Calculated properties

Compound & Space group & Theory & Remark & Net magnetic moment per formula unit [μB] \\
\hline
orthorhombic lutetium scandate (LuScO$_3$) & Ibca, orthorhombic & hybrid DFT (HSE06) & - & 0.00 \\
Ca3Zn2As2H4 & R-3m & DFT (r2SCAN) & - & 0.00 \\
cubic AcRh$_3$B & Pm$\bar{3}$m, cubic & r2SCAN+rVV10 & the magnetic order is undecided & 0.58 \\
trigonal Pb$_2$Tm$_6$MnS$_{14}$ & P3, trigonal & DFT (r2SCAN) & 4f moments left out; the magnetic order is undecided & 5.00 \\
Cs2RbBa2W2O8(AsO4) & P-1 & r2SCAN0 & - & 0.00 \\
orthorhombic BaSc$_2$Te$_4$ & Pnma, orthorhombic & r2SCAN+rVV10 & - & 0.00 \\
tetragonal MnCuZn$_2$ & P4/mmm, tetragonal & DFT-PBE & other calculations of this phase find no net moment & 2.74 \\
monoclinic scandium oxyfluoride & P2$_1$/c, monoclinic & DFT (r2SCAN) & - & 0.00 \\
orthorhombic Pd$_4$ZnSi & Pnma, orthorhombic & DFT (r2SCAN) & - & 0.00 \\
CuMn4InSe8 & F-43m & DFT (r2SCAN) & - & 15.99 \\
hexagonal Zr$_2$Fe$_{12}$P$_7$ & P$\bar{6}$, hexagonal & DFT (r2SCAN) & the magnetic order is undecided & 0.00 \\
Li2MgBi & F-43m & DFT (r2SCAN) & - & 0.8 \\
tetragonal Fe$_5$Co$_4$Pd & P4/m, tetragonal & DFT-PBE & another spin order may be lower & 21.11 \\
tetragonal Ta$_2$TiWCo$_8$ & P$\bar{4}$m2, tetragonal & PBEsol+SOC & doubtful: the result may owe much to the strain of another method's geometry; another spin order may be lower & 3.62 \\
LiMgIrH6 & P-31c & DFT (r2SCAN) & - & 0.00 \\
NaBa4CrO6 & Cmcm & DFT (r2SCAN) & another spin order may be lower & 3.0 \\